Calculated properties

| formula | symmetry | method | result |
|---|---|---|---|
| monoclinic Ba3Cu2Si4 | C2/m, #12 | r2SCAN meta-GGA | energy above hull 38 meV/atom; cohesive energy 4.04 eV/atom; states at Fermi level 0.64 per eV per atom; unenhanced Sommerfeld coefficient 13.59 mJ/(mol K²); density 4.76 g/cm³ |
| A15 PdV3 | - | r2SCAN meta-GGA | energy above hull 4 meV/atom; cohesive energy 4.69 eV/atom; states at Fermi level 0.87 per eV per atom; unenhanced Sommerfeld coefficient 8.20 mJ/(mol K²); density 7.79 g/cm³ |
| Ta4Co3Ir3Al6 | Fmm2 | PBEsol+DMFT | electronic heat capacity coefficient γ 49.50 mJ/(mol K²) |
| orthorhombic Ba2La2O5 | Pnma, #62 | r2SCAN meta-GGA | isochoric heat capacity (50 K) 63.9 J/(mol K); isochoric heat capacity (100 K) 124.2 J/(mol K); isochoric heat capacity (200 K) 180.9 J/(mol K); isochoric heat capacity (298 K) 201.6 J/(mol K); isochoric heat capacity (600 K) 217.8 J/(mol K); isochoric heat capacity (1000 K) 222.3 J/(mol K) |